Simulation summary

Within DFT (r2SCAN), Hf2 Sb1 Zn1 (space group #11) is found to have a nearest-neighbour Zn–Sb distance of 2.66 Å and a nearest-neighbour Hf–Zn distance of 2.67 Å.